Calculated properties

Calculations on Al substituting for Hf (Al(Hf)) in Hf2TeS6 (space group C2/m) (at the defect's most favorable μ limit) with r2SCAN+rVV10 with HSE06 band edges (remark: further charges may be stable) yield a midgap formation energy of 0.22 eV.
With r2SCAN with HSE06 band edges, we obtain for F substituting for O (F(O)) in Ca3(BO3)2 (space group R-3c) (at the defect's most favorable μ limit) (remark: further charges may be stable) a midgap formation energy of 0.95 eV.